Simulation summary

BiPtSn (1 1 0) (P2/m) by RPA, on RPBE's structures → E_ads^RPA(OH) -0.11 eV, RPA adsorption energy of O 0.55 eV, ΔE_O* − ΔE_OH* at the RPA level 0.66 eV